First-principles data

LaBiRuAlO6 (R3), under 12 GPa pressure | WC | magnetic moment per atom 0.08 Bohr magnetons per atom
La3ZnO6 (Cmc2_1) | r²SCAN | magnetic moment per atom 0.10 Bohr magnetons per atom
Mn2TiO4 (P-3m1) | r2SCAN+U | magnetic moment per atom 0.00 Bohr magnetons per atom; vs observed: Mn2TiO4 (inverse spinel, Fd-3m): saturation moment per atom 0.071 μB (0 K)
ZnFe5O8 (I-4m2) | r2SCAN+U | magnetic moment per atom 1.14 Bohr magnetons per atom; vs observed: Zn0.5Fe2.5O4 (alloy, spinel, Fd-3m): saturation moment per atom 0.829 μB
MgTa2Ni9 (P4/mmm) | r²SCAN | magnetic moment per atom 0.00 Bohr magnetons per atom
Cs4RbSnP3 (P21/c) | r2SCAN+rVV10 | magnetic moment per atom 0.00 Bohr magnetons per atom
BaPbTc2O8 (C2/m) | r²SCAN | magnetic moment per atom 0.00 Bohr magnetons per atom
CoSi4O10 (P4/ncc) | HSE06+D3 | magnetic moment per atom 0.20 Bohr magnetons per atom
GaV4Te4Se4 (F-43m) | r²SCAN | magnetic moment per atom 0.38 Bohr magnetons per atom
CuBe4O5 (Imma) | r2SCAN+U | magnetic moment per atom 0.00 Bohr magnetons per atom
AgTa2F12 (P-1) | r2SCAN+rVV10 | magnetic moment per atom 0.07 Bohr magnetons per atom
Sc3MnPd12 (P4/mmm) | r²SCAN | magnetic moment per atom 0.28 Bohr magnetons per atom